- A15 Cr3Si: r²SCAN (remark: without LO-TO splitting) highest Γ-point phonon frequency 415 1/cm
- AgCrF6 (P-1): r2SCAN+U (remark: without LO-TO splitting) highest Γ-point phonon frequency 641 1/cm
- triclinic C16H20S2 (P-1, #2): rVV10 (remark: doubtful: the cell isn't fully relaxed; without LO-TO splitting) highest Γ-point phonon frequency 3126 1/cm
- LiBaSrO6At (F-43m): PET-MAD-S 1.6 (machine-learned potential) (remark: without LO-TO splitting) highest Γ-point phonon frequency 660 1/cm
- trigonal Lu2S2Te (P-3m1, #164): r²SCAN (remark: without LO-TO splitting) highest Γ-point phonon frequency 291 1/cm
- orthorhombic Hg2ZnSeTe2 (Imm2, #44), at 3 GPa: PBEsol (remark: without LO-TO splitting) highest Γ-point phonon frequency 201 1/cm
- tetragonal Ta3CrMo2 (P4/mmm, #123): r²SCAN (remark: without LO-TO splitting) highest Γ-point phonon frequency 269 1/cm
- trigonal ZnNbF6 (P312, #149): LDA (remark: doubtful: a missing or small moment may come from starting with too little spin, or none; without LO-TO splitting) highest Γ-point phonon frequency 622 1/cm
- 15R-SiC, +1.6% uniaxial strain along [11-20]: SevenNet-l3i5 (machine-learned potential) (remark: without LO-TO splitting) highest Γ-point phonon frequency 893 1/cm; vs measured: unstrained SiC (15R, R3m): highest zone-centre phonon 965 cm⁻¹ (Raman)
- tetragonal Cs2YbCl4 (I4/mmm, #139), at 4.5 GPa: PBEsol (remark: without LO-TO splitting) highest Γ-point phonon frequency 331 1/cm
- NiAs-type IrSn (P63/mmc, #194): HSE06 (remark: without LO-TO splitting) highest Γ-point phonon frequency 175 1/cm
- monoclinic ordered ZnS0.6Te0.4 (C2, #5): PBEsol (remark: without LO-TO splitting) highest Γ-point phonon frequency 313 1/cm
- trigonal BaTa2O6 (P-31m, #162), -0.8% biaxial strain in the (0001) plane: r²SCAN (remark: without LO-TO splitting) highest Γ-point phonon frequency 781 1/cm
- monoclinic K2C2O4·H2O (C2/c, #15): r²SCAN (remark: without LO-TO splitting) highest Γ-point phonon frequency 3375 1/cm
- tetragonal MoCrPt6 (P4/mmm, #123): SevenNet-l3i5 (machine-learned potential) (remark: without LO-TO splitting) highest Γ-point phonon frequency 208 1/cm
- orthorhombic WMoIrCo (Pmmm, #47), -1.2% biaxial strain in the (001) plane: r²SCAN (remark: without LO-TO splitting) highest Γ-point phonon frequency 239 1/cm